When a film of a-Si0.9Sc0.1O1.95 on single-layer WS2 is calculated with dielectric-dependent PBE0 (remark: a learned potential made the glass; this method failed its lab check), the theoretical insulator band gap is 9.127 eV.
When K2HfH4F2 (space group No. 38) is calculated with r2SCAN meta-GGA (remark: doubtful: the cell and its end members may not have kept one structure), the ΔH_mix relative to K2HfH6 (P-62m) and K2HfF6 (P-62m) is -4.517 meV/atom.